Simulation summary

1. tetragonal Ti2Co2Al in P4/mbm, tetragonal: MACE-MPA-0 (machine-learned potential) conventional cell volume (10 atoms) 136.2 Å³
2. tetragonal MnMoAl in P4/nmm, tetragonal: MACE-MPA-0 (machine-learned potential) conventional cell volume (Z = 2) 84.58 Å³, volume per atom 14.10 Å³
3. orthorhombic Rb2TeSe2 in Cmc21, orthorhombic: DFT (r2SCAN) conventional cell volume 718.5 Å³, number of atoms in the cell 20
4. vacancy-ordered double perovskite cesium tellurium bromide in Fm-3m, cubic: RPBE conventional cell volume (Z = 4) 1704 Å³
5. Mo3As in Pm-3n: hybrid DFT (HSE06) conventional cell volume 118.1 Å³, number of formula units Z 2
6. tetragonal MgTiIn2 in P4/mmm, tetragonal: DFT (r2SCAN) conventional cell volume (Z = 1) 82.96 Å³
7. rhombohedral PbRu2SnO6 in R3, rhombohedral: DFT (LDA) conventional cell volume (hexagonal axes, Z = 3) 330.4 Å³
8. Zn2MnTe3 in Cmc21: DFT (r2SCAN) conventional cell volume (Z = 4) 709.9 Å³
9. tetragonal rubidium tetrabromozincate in I4/mmm, tetragonal: DFT (r2SCAN) conventional cell volume 469.9 Å³, number of formula units Z 2
10. Rh4Pt2Al7 in R-3m: DFT (PBE) conventional cell volume (hexagonal axes, Z = 3) 567.8 Å³
11. MgZnHg4Se4Te2 in Cm: r²SCAN+D3(BJ)-ATM+SOC conventional cell volume 696.9 Å³, number of formula units Z 2
12. orthorhombic SrAg2GeS4 in I222, orthorhombic: DFT (PBEsol) conventional cell volume (Z = 2) 347.9 Å³
13. TaPt6Al in P4/mmm: DFT (LDA) conventional cell volume 118.7 Å³, number of formula units Z 1
14. monoclinic copper aluminum ditelluride in Pm, monoclinic: PET-MAD-S 1.6+D3(BJ) (machine-learned potential) conventional cell volume 103.6 Å³, number of atoms in the cell 4
15. trigonal K4BaSrO4 in P-3m1, trigonal: DFT (r2SCAN) conventional cell volume 206.6 Å³, number of atoms in the cell 10
16. monoclinic AgHgCl4 in P21/c, monoclinic: r²SCAN+rVV10 conventional cell volume 305.2 Å³, number of atoms in the cell 12
17. Ag2HOCl in P4mm: HSE06+D3(BJ) conventional cell volume 73.58 Å³, number of formula units Z 1
18. Ti2CN in R-3m: rev-vdW-DF2 conventional cell volume (hexagonal axes, 12 atoms) 117.1 Å³, volume per atom 9.761 Å³
19. tetragonal Be7C2N2 in P-4m2, tetragonal: DFT (r2SCAN) conventional cell volume (11 atoms) 74.80 Å³, volume per atom 6.800 Å³
20. Ba2SrIn2As3P in Cm: DFT (r2SCAN) conventional cell volume 538.0 Å³, number of formula units Z 2
21. cubic SiAs4S8 in F-43m, cubic: r²SCAN+rVV10 conventional cell volume 1134 Å³, number of formula units Z 4
22. cubic TiIrPdCu in F-43m, cubic: optB86b-vdW conventional cell volume (16 atoms) 224.4 Å³, volume per atom 14.03 Å³
23. tetragonal Li2Mg3Si2 in P42mc, tetragonal: r²SCANh conventional cell volume 257.2 Å³, number of atoms in the cell 14
24. rhombohedral Ca2Zn3O5 in R3m, rhombohedral: OFR2 conventional cell volume (hexagonal axes) 415.9 Å³, number of atoms in the cell 30
25. monoclinic KTlPdCl3Br in Pm, monoclinic: vdW-DF-cx conventional cell volume (Z = 1) 209.1 Å³
26. Ta2NbC3 in Immm: PET-MAD-S 1.6 (machine-learned potential) conventional cell volume 134.0 Å³, number of formula units Z 2
27. monoclinic KNaZnO2 in C2/c, monoclinic: SevenNet-0 (machine-learned potential) conventional cell volume (Z = 4) 315.4 Å³
28. Cr3FeCo4 in Pmm2: PET-OMat-S (machine-learned potential) conventional cell volume (Z = 1) 85.07 Å³, volume per atom 10.63 Å³
29. MgLaNO in Pmc21: DFT (PBEsol) conventional cell volume 129.0 Å³, number of atoms in the cell 8
30. tetragonal CaZnGeH in P4/nmm, tetragonal: DFT (r2SCAN) conventional cell volume 130.6 Å³, number of formula units Z 2
31. Ag2Bi2O2SSe in P4mm: r²SCAN+D3(BJ) conventional cell volume 144.9 Å³, number of atoms in the cell 8
32. Li2HgOBr2 in Cmc21: r²SCAN+rVV10 conventional cell volume (Z = 4) 501.1 Å³, volume per atom 20.88 Å³